DFT results

According to HSE, PbSn2PoTe2 (Pnma) has a complexity factor of the electrons in HSE06 of 5.6, an electron mass in HSE06, in the lightest direction of 0.08 mₑ, an electron mass in HSE06, in the heaviest direction of 1.06 mₑ, a least vertical distance from the electrons' band to the next, near its edge, in HSE06 of 0.08 eV, an assured complexity factor of the electrons in HSE06 of 5.6 and an assured density-of-states mass of the electrons in HSE06 of 0.63 mₑ.